DFT results

At the PBEsol with the coupling to phonons level, orthorhombic In5Mg6Sr3 (Immm, No. 71) shows a Sommerfeld coefficient of 25.28 mJ/(mol K²).
According to PBEsol with the coupling to phonons, trigonal CuH9Li3Pd2 (P-3m1, No. 164) has a Sommerfeld coefficient of 6.21 mJ/(mol K²).